Calculated properties

## Y5V2O12 in P-1
r2SCAN+U results
relative change in cell parameter a (%) for a relative volume change of 1%: 0.40
relative change in lattice constant b (%) for a volume expansion of 1%: 0.26
percentage lattice strain Δc/c at 1% volume dilatation: 0.38

## Pt2Cu2Au3 in P-1
DFT-r2SCAN results
Drude plasma frequency: 5.49 eV
rms Fermi velocity ⟨v_F²⟩^(1/2): 7.37 ×10⁵ m/s
ρ_0 × λ: 12.8 ×10⁻¹⁶ Ω m²
lowest plasma frequency ω_p: 5.13 eV
max. plasma freq.: 5.67 eV
ρ_0λ along the best axis: 11.9 ×10⁻¹⁶ Ω m²

## CuInCl4 in I-4
r2SCAN+rVV10 results
In quadrupolar coupling magnitude: 12.4 MHz
highest In NQR frequency: 2.07 MHz
electric field gradient V_zz at Cl: 15.1 ×10²¹ V/m²
quadrupole asymmetry parameter for chlorine: 0.72
Cl quadrupolar coupling magnitude: 29.8 MHz
highest Cl NQR frequency: 16.1 MHz

## YBe13 in Fm-3c
DFT-r2SCAN results
unscreened intraband plasma energy: 4.21 eV
lowest plasmon energy: 17.53 eV
total solar absorptance of an opaque surface: 46 %
visible light transmittance of a 10 nm film: 28 %
mean ε2 over 800–2500 nm (interband only, no Drude term): 18